Au2KSn (Pnma) / r2SCAN meta-GGA / cell volume (Z = 4): 413.0 Å³
Mg3O5SeZn3 (R32) / GGA-PBEsol / cell volume (hexagonal axes, Z = 3): 469.9 Å³
LaY5As6 (C2/m) / SevenNet-0 (machine-learned potential) / unit cell volume: 615.8 Å³ / number of atoms in the cell: 24 / volume per atom: 25.66 Å³
GaMoW (I4mm) / HSE12s+SOC / unit cell volume: 91.39 Å³ / number of formula units Z: 2 / volume per atom: 15.23 Å³
Br6In2MgPb (R3) / r2SCAN+rVV10 / volume of the conventional unit cell (hexagonal axes): 982.8 Å³ / number of formula units Z: 3 / volume per atom: 32.76 Å³
SbSc5Se5 (C2/m) / r2SCAN meta-GGA / unit-cell volume: 505.6 Å³ / number of atoms in the cell: 22 / volume per atom: 22.98 Å³
IrTe2 (P-3m1) / r2SCAN+rVV10 / unit cell volume: 73.05 Å³ / number of formula units Z: 1 / volume per atom: 24.35 Å³
Al4GaP5 (Imm2) / r2SCAN meta-GGA / volume of the unit cell (20 atoms): 410.0 Å³
Ag7In7MnSe4Te12Zn (P1) / r2SCAN+rVV10 / conventional cell volume (32 atoms): 1004 Å³
H2O3Zr2 (R-3m) / vdW-DF3-opt2 / volume of the unit cell (hexagonal axes, Z = 3): 229.1 Å³
NbTiVW (F-43m) / MACE-MPA-0 (machine-learned potential) / unit-cell volume (Z = 4): 255.9 Å³
MnHfN (P21/m) / r2SCAN meta-GGA / unit cell volume (12 atoms): 150.6 Å³
Cs3LiMoO8W (P3m1) / PET-OMat-S (machine-learned potential) / conventional cell volume: 308.9 Å³ / number of formula units Z: 1
Ga2PSb (P-4m2) / DFT-LDA / conventional cell volume (4 atoms): 94.09 Å³
RbInS2 (C2/c) / r2SCAN+rVV10 / unit cell volume: 1884 Å³ / number of atoms in the cell: 64
AgBa6BiN2 (P-6m2) / WC / cell volume V (Z = 1): 323.4 Å³
Ag3AsK3Sb (R3m) / GGA-PBEsol / cell volume V (hexagonal axes): 681.3 Å³ / number of formula units Z: 3
C15H11NO3 (P-1) / r2SCAN+rVV10 / unit-cell volume (Z = 2): 542.4 Å³ / volume per atom: 9.040 Å³
Ba3O9SrTa2 (P-3m1) / r2SCAN meta-GGA / unit cell volume (Z = 1): 234.0 Å³ / volume per atom: 15.60 Å³
KGaF4 (Cmc21) / r2SCAN meta-GGA / conventional cell volume: 343.7 Å³ / number of formula units Z: 4
TlCu4Se3 (P4/mmm) / r2SCAN meta-GGA / volume of the conventional unit cell: 155.3 Å³ / number of atoms in the cell: 8
Fe7Mo6 (R-3m) / HSE06 hybrid DFT (remark: doubtful) / volume of the conventional unit cell (hexagonal axes): 538.9 Å³ / number of formula units Z: 3
NaTiW5Si12N24 (Pmm2) / r2SCAN+rVV10 / conventional cell volume (43 atoms): 480.7 Å³
HPZr (P6_3/mmc) / GGA-PBE / unit cell volume: 77.94 Å³ / number of formula units Z: 2
delta-NNb / BLYP / volume of the unit cell: 91.90 Å³ / number of formula units Z: 4
alpha-BiI (C2/m) / DFT-LDA / unit cell volume (32 atoms): 1214 Å³ / volume per atom: 37.94 Å³
B2 MgY / GGA-PBEsol / cell volume V: 53.12 Å³ / number of atoms in the cell: 2
C56La9 (C2/m) / r2SCAN+rVV10 / cell volume V (Z = 2): 1576 Å³
AsPSb2Si2Zn2 (C2) / PET-MAD-S 1.6+D3(BJ) (machine-learned potential) / cell volume V: 371.8 Å³ / number of formula units Z: 2
AlZn2 (Fm-3m) / vdW-DF3-opt2 / cell volume V: 212.5 Å³ / number of formula units Z: 4 / volume per atom: 17.71 Å³
GaLaSi (I4_1md) / r2SCAN meta-GGA / unit cell volume: 269.4 Å³ / number of formula units Z: 4
BaCaAg4Si4 (Cmmm) / rMS-RPBEl / conventional cell volume (20 atoms): 409.4 Å³ / volume per atom: 20.47 Å³